First-principles data

Crystal; Symmetry; System; Theory; Result
SnCsH₂Br; Cm; -; r²SCAN; "lowest optical phonon at the zone centre (negative if imaginary) 39.25 cm⁻¹; mean electronic relative permittivity 3.432; long-wavelength refractive index (mean over directions) 1.853"
HgTlSbCl₆; P3̄1c; -; r2SCAN+rVV10; "field gradient Vzz (Cl) -10.1 ×10²¹ V/m²; field gradient's asymmetry (Cl) 0.45; quadrupole coupling size (Cl) 20.0 MHz; highest NQR line (Cl) 10.3 MHz"
Cd₅P₂I₄; Pm; -; r2SCAN+rVV10; volume 34.0 Å³ per atom
cubic double perovskite Sr2MgTeO6; Fm-3m; holes; HSE06 with spin–orbit coupling; "Seebeck coefficient at 900 K (doping 1e+18 per cm³) 835 μV/K; Seebeck coefficient at 900 K (doping 1e+19 per cm³) 637 μV/K; Seebeck coefficient at 900 K (doping 1e+20 per cm³) 438 μV/K; Seebeck coefficient at 900 K (doping 1e+21 per cm³) 241 μV/K"
HgMgF₆; R3̄; -; r²SCAN; net magnetic moment 0.25 μB per atom
InNi₉Y₂; Cmmm; -; r²SCAN; "mean field temperature 144 K; Curie Weiss temperature 138 K; magnon bandwidth 448 meV"
Sc2TiPt9; P4/mmm; neutral Pt vacancy (site 3 of 4), 24-atom cell; r²SCAN; "mean outward shift of the defect site's first shell of neighbours -0.013 Å; largest shift of a host atom 0.026 Å"
PmPr₂Cs₃S₆; C2/m; Pr_Pm; r2SCAN+rVV10 with HSE06 band edges; "unpaired electrons outside 4f shells (charge +1) 1; unpaired electrons outside 4f shells (charge 0) 0.00"
Sr₂P₃; Pnna; -; r²SCAN; "absorption of a small sphere in water (400 to 700 nm) 11 μm²/μm³; absorption of a small sphere in water (700 to 1350 nm) 12 μm²/μm³"
CrAcBaO₄; I4mm; -; r2SCAN+U; "electrons per atom (filled shells, Ac 5f) 0.4; band centre from the valence band top (filled shells, Ac 5f) -2.63 eV; electrons per atom (filled shells, O 2p) 5.0; band centre from the valence band top (filled shells, O 2p) -2.46 eV"
Pb₄Th₅; P6₃/mcm; -; r²SCAN; states at Fermi level with spin-orbit coupling 0.63 per eV per atom
Ba2Ga3Si; P-6m2; -; r²SCAN; "interband ε2 (0.5 eV) 21; interband ε2 (0.75 eV) 16; interband ε2 (1 eV) 14; interband ε2 (1.25 eV) 14; interband ε2 (1.5 eV) 11; interband ε2 (2 eV) 8.1"